Ca₂IrNiO₆ (space group #87)
functional: r2SCAN
remark: doubtful: the cell isn't fully relaxed
cell volume: 224.8 Å³
number of formula units Z: 2

zinc blende AlP (space group #216)
functional: PBE
cell volume: 167.4 Å³
number of atoms in the cell: 8

BaCu4S3 (space group Cmcm)
functional: r2SCAN
cell volume: 579.5 Å³
number of atoms in the cell: 32
volume per atom: 18.11 Å³

Sr3AsN (space group Pm-3m)
functional: r2SCAN+rVV10
cell volume: 129.9 Å³
number of formula units Z: 1
volume per atom: 25.99 Å³

CdBi₂HfO₆ (space group #146)
functional: r2SCAN+D3(BJ)-ATM
cell volume (hexagonal axes, Z = 3): 436.3 Å³
volume per atom: 14.54 Å³

weberite-type La₃TaO₇
functional: r2SCAN
cell volume: 659.3 Å³
number of formula units Z: 4

PbAl₂ZrO₆ (space group #155)
functional: r2SCAN
cell volume (hexagonal axes, Z = 3): 313.6 Å³
volume per atom: 10.45 Å³

CoPdTeO₆ (space group #163)
functional: r2SCAN+U
cell volume (Z = 2): 200.3 Å³
volume per atom: 11.13 Å³

Al₂RhSe₅ (space group #6)
functional: r2SCAN+rVV10
cell volume: 1918 Å³
number of formula units Z: 10

KAcTe2 (space group R-3m)
functional: r2SCAN+rVV10
cell volume (hexagonal axes, Z = 3): 490.0 Å³
volume per atom: 40.83 Å³

beta-PbO2 (space group P42/mnm)
functional: r2SCAN
cell volume: 85.08 Å³
number of atoms in the cell: 6

K₂Na₄BiSb (space group #187)
functional: r2SCAN+rVV10
cell volume: 277.8 Å³
number of atoms in the cell: 8

ZrAu₂Al₂ (space group #216)
functional: r2SCAN
cell volume (120 atoms): 2088 Å³

In₂Ga₅P₇ (space group #160)
functional: PET-OMat-S (machine-learned potential)
cell volume (hexagonal axes): 941.9 Å³
number of atoms in the cell: 42

BaMn2Si2O7 (space group C2/c)
functional: r2SCAN+U
cell volume (Z = 8): 1330 Å³

In₃B₄As₃Sb₄ (space group #160)
functional: PBE
cell volume (hexagonal axes, 42 atoms): 962.9 Å³

KOs₂S₆ (space group #227)
functional: MACE-MPA-0 (machine-learned potential)
cell volume (Z = 8): 1677 Å³

ZnSiCl₆ (space group #148)
functional: PBEsol
cell volume (hexagonal axes): 480.9 Å³
number of formula units Z: 3

AuNi₃ (space group #221)
functional: WC
cell volume (Z = 1): 49.01 Å³

CuIrNiAl (space group #47)
functional: PET-OMat-S (machine-learned potential)
cell volume (Z = 1): 50.53 Å³

Ta₃TeI₇ (space group #186)
functional: HSE06+D3
cell volume (Z = 2): 655.4 Å³

Zr₂VGe₆ (space group #21)
functional: r2SCAN+SOC
cell volume: 304.5 Å³
number of atoms in the cell: 18
volume per atom: 16.92 Å³

KNaZn₂Bi₂ (space group #99)
functional: r2SCAN+SOC
cell volume: 174.0 Å³
number of formula units Z: 1

TiTaRu₂ (space group #123)
functional: r2SCAN
cell volume (4 atoms): 60.32 Å³